r2SCAN gives CaAg3Ga2 (space group #65) a field gradient Vzz (Ca) of 1.94 ×10²¹ V/m², a field gradient's asymmetry (Ca) of 0.06, a quadrupole coupling size (Ca) of 1.91 MHz, a highest NQR line (Ca) of 0.409 MHz, a field gradient Vzz (Ga) of -3.14 ×10²¹ V/m² and a field gradient's asymmetry (Ga) of 0.21.
r2SCAN gives Fe2CoPt3 (space group #65) a plasma frequency of 6.03 eV, a rms Fermi velocity of 5.37 ×10⁵ m/s, a resistivity times mean free path of 9.87 ×10⁻¹⁶ Ω m², a lowest plasma frequency of 5.64 eV, a highest plasma frequency of 6.29 eV and a resistivity times mean free path along best axis of 8.62 ×10⁻¹⁶ Ω m².
PBEsol predicts that V8Cr (space group I4/mmm) has a density of states within about 0.2 eV of the Fermi level of 1.559 states/eV per atom.
r2SCAN+rVV10 gives CaCu2SiSe4 (space group #121) a density of 4.69 g/cm³, an energy above competing phases of 70 meV/atom and a cohesive energy of 4.05 eV/atom.
r2SCAN+rVV10 predicts that K3U4O12 (space group #229) has a volume of 16 Å³/atom.
HSE06 gives substitutional Pb on the Hf site in Hf16.67Si16.67O66.67 glass (remark: this method failed its lab check; a learned potential made the glass; the carrier often lies away from the defect) a standard deviation over sites of the transition level above valence band (+1/0) of 0.33 eV.
r2SCAN + spin-orbit coupling gives p-type carriers in Ag2GeO3 (space group #19) (remark: The undoped crystal's own electrons and holes change the coefficient by 10 μV/K or more up to 10¹⁹ per cm³ at 600 K and up to 10²⁰ at 900 K, and the second set's often at heavier doping and lower temperature too. Those values, of which some even have their sign reversed, hang on the gap, and on giving electrons and holes the same relaxation time. r2SCAN usually makes a gap too narrow. HSE06 gives these bands a gap of 1.29 eV) a Seebeck coefficient at 900 K (doping 1e+18 per cm³) of -241 μV/K, a Seebeck coefficient at 900 K (doping 1e+19 per cm³) of -213 μV/K, a Seebeck coefficient at 900 K (doping 1e+20 per cm³) of 202 μV/K and a Seebeck coefficient at 900 K (doping 1e+21 per cm³) of 185 μV/K.
r2SCAN gives Ni3Rh3Pt2 (space group #47) a site moments (Pt) of 0.40 μB.
r2SCAN gives CrNi12Sb3 (space group #123) an electrons per atom (filled shells, Cr 3d) of 5.0, a band centre from the Fermi level (filled shells, Cr 3d) of -2.29 eV, an electrons per atom (filled shells, Ni 3d) of 8.9, a band centre from the Fermi level (filled shells, Ni 3d) of -2.04 eV, an electrons per atom (filled shells, Sb 5s) of 1.6 and a band centre from the Fermi level (filled shells, Sb 5s) of -11.09 eV.
r2SCAN predicts that FeTi4S8 (space group C2/m) has a mean spins with what they induce (Fe) of 2.39 μB.
PET-OMat-S (machine-learned potential) gives InGa2SbAs2 (space group Cm) (remark: without LO-TO splitting) a highest zone-center phonon frequency of 241 cm-1.
r2SCAN+rVV10 gives TaN(11-20) [P-6m2] grown on SrCaSn(001) a shortest distance across of 2.51 Å and an interface dipole of 2.18 eV.
r2SCAN predicts that Rb3HSe2O8 (space group #12) has a hole mass (along a) of 5.5 m_e, a hole mass (along b) of 6.2 m_e and a hole mass (normal to the ab plane) of 35 m_e.
r2SCAN gives BaTiTeO6 (space group P312) an isochoric specific heat at 298 K of 0.409 J/(g K).
r2SCAN + spin-orbit coupling gives B1 ZnO a undoped Seebeck coefficient with scattering by density of states (900 K) of -791 μV/K.
LDA gives LaZnGe (space group #194) a density of states within about 0.2 eV of the Fermi level of 0.714 states/eV per atom.
r2SCAN+U predicts that LaMnCrO6 (space group P-31c) has a hole mass (in the ab plane) of 9.9 m_e and a hole mass (along c) of 2.6 m_e.
r2SCAN+U predicts that GaWMoO6 (space group Pc) has a gap slope with pressure of -7.1 meV/GPa, a computed gap slope with log volume of 1.72 eV, a computed least direct gap slope with log volume of -0.25 eV, a log moment slope with log volume of 0.35 and a hydrostatic bulk modulus of 241 GPa.
r2SCAN predicts that V4AuSnC2 (space group #187) has a plasma frequency of 2.52 eV, a rms Fermi velocity of 2.28 ×10⁵ m/s, a resistivity times mean free path of 19.4 ×10⁻¹⁶ Ω m², a lowest plasma frequency of 1.72 eV, a highest plasma frequency of 2.83 eV and a resistivity times mean free path along best axis of 15.4 ×10⁻¹⁶ Ω m².
HSE06 gives LaYMn4Si4 (space group #65) (remark: doubtful) a volume of 19 Å³/atom.
r2SCAN with HSE06 band edges predicts that a vacant P site in MoFe2P12 (space group #60) (Wyckoff position 8d at (0.17, 0.02, 0.8)) has a unpaired electrons (charge 0) of 1.
r2SCAN gives GaNbO4 (space group #82) a lowest optical phonon at the zone centre (negative if imaginary) of 13.57 cm⁻¹, a mean electronic relative permittivity of 2.352, a long-wavelength refractive index (mean over directions) of 1.534 and a birefringence (extraordinary less ordinary index) of 0.000.
r2SCAN gives a small hole polaron in alpha-ZnSO4 (remark: By its imaginary polar vibration the perfect crystal would distort at 0 K, and these numbers are for the undistorted form) a trapping energy of 0.97 eV, a level above valence band of 2.72 eV, a distortion energy of 1.75 eV and a hopping barrier of 0.29 eV.
HSE06 + spin-orbit coupling gives conduction electrons in YBr3 (space group #148) a Seebeck coefficient at 300 K (doping 1e+18 per cm³) of -716 μV/K, a Seebeck coefficient at 300 K (doping 1e+19 per cm³) of -518 μV/K, a Seebeck coefficient at 300 K (doping 1e+20 per cm³) of -320 μV/K and a Seebeck coefficient at 300 K (doping 1e+21 per cm³) of -129 μV/K.
HSE06 gives TlSrPS4 (space group Pnma) a computed least direct gap of 2.85 eV, a computed band gap with spin-orbit coupling of 2.73 eV and a computed least direct gap with spin-orbit coupling of 2.73 eV.
HSE06 predicts that AgCuGa2O4 (space group P-6m2) has a computed least direct gap of 3.03 eV.
HSE06 + spin-orbit coupling predicts that p-type carriers in AgTaTeO6 (space group #163) has a Seebeck coefficient at 900 K (doping 1e+18 per cm³) of 810 μV/K, a Seebeck coefficient at 900 K (doping 1e+19 per cm³) of 612 μV/K, a Seebeck coefficient at 900 K (doping 1e+20 per cm³) of 413 μV/K and a Seebeck coefficient at 900 K (doping 1e+21 per cm³) of 217 μV/K.
r2SCAN gives TaIrGa (space group #189) a superconducting temperature at other mu star (0.10) of 2.2 K and a superconducting temperature at other mu star (0.16) of 0.72 K.
rev-vdW-DF2 gives ZrSnPt2Se8 (space group #12) an energy relative to the P2/m order of -11.71 meV/atom.
r2SCAN predicts that Zr2O (space group P-3m1) has an absorption of a small sphere in water (400 to 700 nm) of 18 μm²/μm³ and an absorption of a small sphere in water (700 to 1350 nm) of 4.8 μm²/μm³.
PBEsol gives Sc3Au2Al3Zn (space group Cm) (remark: doubtful: the cell and its end members may not have kept one structure) an energy of mixing from Sc3Au2Zn4 and Sc3Au2Al4 in the C2/m structure of -14.09 meV/atom.
r2SCAN gives LaHgGe (space group #12) a nearest neighbours (Ge–Ge) of 2.56 Å, a nearest neighbours (Hg–Ge) of 2.86 Å and a nearest neighbours (La–Ge) of 3.20 Å.